First-principles data

crystal	space group	theory	remark	result
trigonal Mo4N6TiZr	P-3m1	PW91	-	unit cell volume (12 atoms) 124.6 Å³; volume per atom 10.39 Å³
orthorhombic IrPTe	Pbca	HSE06+D3	-	unit cell volume 433.2 Å³; number of atoms in the cell 24; volume per atom 18.05 Å³
tetragonal AuCuIn2Te4	P-42m	r2SCAN+rVV10	-	unit cell volume (16 atoms) 505.3 Å³
trigonal C2Cr3N4Nb3	P3m1	DFT-r2SCAN	-	unit cell volume (12 atoms) 120.0 Å³; volume per atom 9.996 Å³
hexagonal AsBa3N	P63/mmc	DFT-HSE06	-	unit cell volume (10 atoms) 305.8 Å³
hexagonal KLiSe2	P63/mmc	PET-OMat-S (machine-learned potential)	-	unit cell volume 218.5 Å³; number of atoms in the cell 8
tetragonal Ag2BaTe2	I4/mmm	DFT-PBEsol	-	unit cell volume (Z = 2) 278.0 Å³
cubic Cu2ZnZr	Fm-3m	DFT-PBE	-	unit cell volume 240.6 Å³; number of formula units Z 4
cubic LiMn	Pm-3m	DFT-r2SCAN	not the ground state	unit cell volume 32.67 Å³; number of formula units Z 1; volume per atom 16.34 Å³
monoclinic Ni3O8Pb2	C2/m	r2SCAN+U	-	unit cell volume (26 atoms) 327.3 Å³
rhombohedral Mo2Ta2W3	R-3m	r2SCAN+SOC	-	unit cell volume (hexagonal axes, 21 atoms) 342.3 Å³
tetragonal Al8Cu4Tb	I4/mmm	DFT-r2SCAN	-	unit cell volume 389.2 Å³; number of formula units Z 2; volume per atom 14.97 Å³
BaZn2	Imma	DFT-r2SCAN	-	unit cell volume (12 atoms) 309.1 Å³; volume per atom 25.76 Å³
HoNbO4	C2/c	r2SCAN+rVV10	-	unit cell volume 287.8 Å³; number of formula units Z 4
tetragonal Ge2IrPtY	P4/nmm	DFT-r2SCAN	-	unit cell volume (Z = 2) 181.5 Å³
marcasite FeS2	Pnnm	SevenNet-0 (machine-learned potential)	-	unit cell volume 81.36 Å³; number of formula units Z 2